First-principles data

cubic HfTe2 [Pa-3]
functional: rSCAN
unit cell volume (12 atoms): 357.3 Å³

trigonal VPS3 [P-31m]
functional: r2SCAN+rVV10
unit cell volume: 193.1 Å³
number of formula units Z: 2

rhombohedral Sn3GeO8 [R-3]
functional: SOGGA
unit cell volume (hexagonal axes): 376.6 Å³
number of formula units Z: 3

monoclinic CdGaSiN3 [Cc]
functional: PBEsol
unit cell volume (Z = 4): 280.3 Å³
volume per atom: 11.68 Å³

trigonal BaLaPd2Ga2 [P-3m1]
functional: r2SCAN
unit cell volume: 150.2 Å³
number of formula units Z: 1
volume per atom: 25.03 Å³

trigonal Ti6ON [P-31c]
functional: r2SCAN
unit cell volume: 217.6 Å³
number of formula units Z: 2

hexagonal Zr6CoAl2 [P-62m]
functional: r2SCAN
unit cell volume: 181.6 Å³
number of atoms in the cell: 9

orthorhombic CaCdSbI [Pmm2]
functional: WC
unit cell volume (4 atoms): 165.8 Å³

sphalerite-type CdTe
functional: r2SCAN
unit cell volume: 280.1 Å³
number of atoms in the cell: 8
volume per atom: 35.01 Å³

BaSrZn4 [Imm2]
functional: r2SCAN
unit cell volume: 295.7 Å³
number of atoms in the cell: 12
volume per atom: 24.64 Å³

PbSO4 [P-3m1]
functional: PBE
unit cell volume (12 atoms): 196.2 Å³

monoclinic Tl2S [C2/m]
functional: r2SCAN
unit cell volume: 364.9 Å³
number of atoms in the cell: 12
volume per atom: 30.41 Å³

orthorhombic Ta2GeSi3 [Amm2]
functional: r2SCAN+rVV10
unit cell volume: 178.6 Å³
number of formula units Z: 2
volume per atom: 14.88 Å³

monoclinic PbLa2Mo4O16 [C2]
functional: r2SCAN
unit cell volume (46 atoms): 690.9 Å³

BaCaAg4Sn4 [Cmmm]
functional: PBEsol
unit cell volume: 500.3 Å³
number of atoms in the cell: 20

rhombohedral Ni3Te4 [R-3m]
functional: r2SCAN+rVV10
unit cell volume (hexagonal axes): 438.9 Å³
number of formula units Z: 3